Compound & Symmetry & Functional & Result \\
\hline
germanium & #65 & r2SCAN+rVV10 & cell volume V 1188 Å³; number of atoms in the cell 52 \\
AlB$_7$N$_8$ & #35 & PET-MAD-S 1.6+D3(BJ) (machine-learned potential) & cell volume V (32 atoms) 308.5 Å³ \\
K3CrS4 & Fmm2 & DFT (r2SCAN) & cell volume V (Z = 4) 885.8 Å³ \\
AlIn$_2$SbAs$_2$ & #164 & DFT (r2SCAN) & cell volume V 138.2 Å³; number of atoms in the cell 6 \\
CuGe$_3$P$_4$ & #31 & DFT (r2SCAN) & cell volume V 312.0 Å³; number of formula units Z 2; volume per atom 19.50 Å³ \\
C12H12NaO12Yb & C2221 & r2SCAN+rVV10 & cell volume V (152 atoms) 1499 Å³; volume per atom 9.860 Å³ \\
strontium calcium indium nitride Sr2CaInN3 & P4/mmm & SevenNet-l3i5 (machine-learned potential) & cell volume V 137.6 Å³; number of formula units Z 1 \\
Rb2CdCl4 & I4/mmm & PBE+D3(BJ) & cell volume V 441.2 Å³; number of formula units Z 2 \\
CuPbO$_2$ & #99 & DFT (LDA) & cell volume V 57.14 Å³; number of formula units Z 1 \\
digallium tritelluride & #169 & PET-OMat-S (machine-learned potential) & cell volume V (30 atoms) 996.0 Å³ \\
GaAg$_4$Y & #216 & SCAN+rVV10 & cell volume V 453.8 Å³; number of atoms in the cell 24; volume per atom 18.91 Å³ \\
NbMoPd & P4/nmm & rMS-RPBEl & cell volume V 96.73 Å³; number of atoms in the cell 6 \\
tetragonal sodium tetrathioantimonate & - & DFT (r2SCAN) & cell volume V (Z = 2) 373.1 Å³ \\
ZnPd$_5$ & #12 & DFT (r2SCAN) & cell volume V (Z = 2) 175.8 Å³; volume per atom 14.65 Å³ \\
HgRbTe & #44 & r2SCAN+rVV10 & cell volume V (Z = 4) 417.6 Å³ \\
AuCuLa$_2$ & #38 & DFT-PBEsol & cell volume V (8 atoms) 203.0 Å³ \\
Au$_2$CuLa$_4$Sb$_8$ & #121 & r2SCAN+rVV10 & cell volume V 813.0 Å³; number of formula units Z 2 \\
CdZnO$_2$ & #123 & rVV10 & cell volume V 48.74 Å³; number of formula units Z 1 \\
SnHf$_6$C & #148 & DFT (r2SCAN) & cell volume V (hexagonal axes, 24 atoms) 479.9 Å³ \\
InIr$_2$Y & #194 & DFT-PBEsol & cell volume V 153.1 Å³; number of formula units Z 2 \\
cobalt disilicide & #140 & hybrid DFT (HSE06) & cell volume V 140.2 Å³; number of formula units Z 4 \\
Mg3InO & Pm-3m & DFT (r2SCAN) & cell volume V (Z = 1) 81.98 Å³; volume per atom 16.40 Å³ \\
Co$_7$Hf$_3$B$_2$ & #166 & DFT-PBE & cell volume V (hexagonal axes, Z = 3) 427.7 Å³; volume per atom 11.88 Å³ \\
K$_2$S$_2$O$_5$ & #11 & DFT (r2SCAN) & cell volume V 315.9 Å³; number of atoms in the cell 18 \\